Simulation summary

| crystal | symmetry | functional | result |
|---|---|---|---|
| Cu2Eu | Imma | r2SCAN meta-GGA | cell volume V 229.0 Å³; number of formula units Z 4 |
| Pb3Se5Sn2 | Immm | PET-MAD-S 1.6 (machine-learned potential) | unit cell volume (20 atoms) 575.6 Å³ |
| Hg6S2Se3Te | P2 | r2SCAN meta-GGA | cell volume V 329.7 Å³; number of atoms in the cell 12 |
| SrPbNb2O6 | P4/mmm | MACE-MPA-0 (machine-learned potential) | conventional cell volume 137.4 Å³; number of formula units Z 1 |
| MoSTe | P-3m1 | PET-OMat-S+D3(BJ) (machine-learned potential) | volume of the unit cell 124.0 Å³; number of atoms in the cell 6 |
| O6RuSr2Zr | C2/m | MACE-MPA-0 (machine-learned potential) | conventional cell volume 266.3 Å³; number of formula units Z 2; volume per atom 13.32 Å³ |
| CCo4Fe2Ga2 | I4/mmm | r2SCAN meta-GGA | unit cell volume (Z = 2) 198.0 Å³ |
| Ba3Ca2Sr7 | Cmmm | r2SCAN meta-GGA | volume of the conventional unit cell (Z = 2) 1385 Å³ |